First-principles data

According to GGA-PBEsol, a neutral Pb vacancy defect (next to 6 S) in Pb<sub>7</sub>S<sub>6</sub>Se [#148] (28-atom cell, from the pure elements) (remark: doubtful) has a ΔE<sub>f</sub> of 1.81 eV.
At the r²SCAN level, IrPd<sub>2</sub>Sc<sub>4</sub>Sn [#166] shows an elastic shear modulus of 36.5 GPa, a modulus of elasticity in tension of 99.2 GPa, a Poisson's ratio (μ) of 0.36, a density of 7.82 g cm⁻³, a bulk modulus B of 117 GPa and a universal elastic anisotropy index of 0.26.